At the DFT (LDA) level, CuO in Fm-3m shows a unit cell volume of 70.15 Å³ and a number of formula units Z of 4.
According to DFT (r2SCAN), MAX-phase Ti2GaN has a cell volume of 103.2 Å³ and a number of atoms in the cell of 8.
According to r2SCAN+rVV10, chromium antimonate in Cmmm has a unit-cell volume of 128.4 Å³ and a number of atoms in the cell of 12.
According to Stillinger-Weber (force field), Zn2CdHgTe2Se2 in C2 has a unit cell volume of 448.5 Å³ and a number of formula units Z of 2.